1. V₄Ru₅In in P4/mmm, No. 123: DFT-r2SCAN T_Curie 214 K, magnetic ordering temperature in the mean-field approximation 266 K, Curie–Weiss temperature 263 K, energy width of the spin-wave spectrum 421 meV
2. Cs₂VO(P₂O₇) in Pnma, No. 62: r2SCAN+U T_Curie 0.47 K, magnetic ordering temperature in the mean-field approximation 0.78 K, Curie–Weiss temperature 0.78 K, energy width of the spin-wave spectrum 0.79 meV, quadratic spin-wave dispersion coefficient 1.7 meV Å², exchange stiffness 0.00 pJ/m
3. CaPd3Rh4O12 in Im-3: DFT-r2SCAN T_Curie 63 K, magnetic ordering temperature in the mean-field approximation 75 K, Curie–Weiss temperature 75 K, energy width of the spin-wave spectrum 104 meV
4. NiMnIO₆ in C2/c, No. 15: r2SCAN+U T_Curie 130 K, magnetic ordering temperature in the mean-field approximation 202 K, Curie–Weiss temperature 190 K, energy width of the spin-wave spectrum 72 meV, quadratic spin-wave dispersion coefficient 73 meV Å², exchange stiffness 1.8 pJ/m
5. SrCo(SeO₄)₂ in R-3, No. 148: r2SCAN+U T_Curie 1.2 K, magnetic ordering temperature in the mean-field approximation 2.1 K, Curie–Weiss temperature 2.1 K, energy width of the spin-wave spectrum 0.54 meV, quadratic spin-wave dispersion coefficient 0.87 meV Å², exchange stiffness 0.01 pJ/m
6. LiMoF₆ in C2/m, No. 12: r2SCAN+U T_Curie 1.4 K, magnetic ordering temperature in the mean-field approximation 1.9 K, Curie–Weiss temperature 1.9 K, energy width of the spin-wave spectrum 1.6 meV, quadratic spin-wave dispersion coefficient 4.2 meV Å², exchange stiffness 0.02 pJ/m
7. Ti₅CuSn₃ in P6₃/mcm, No. 193: DFT-r2SCAN T_Curie 93 K, magnetic ordering temperature in the mean-field approximation 196 K, Curie–Weiss temperature 196 K, energy width of the spin-wave spectrum 201 meV
8. BiNiF₆ in P312, No. 149: DFT-r2SCAN T_Curie 251 K, magnetic ordering temperature in the mean-field approximation 304 K, Curie–Weiss temperature 304 K, energy width of the spin-wave spectrum 176 meV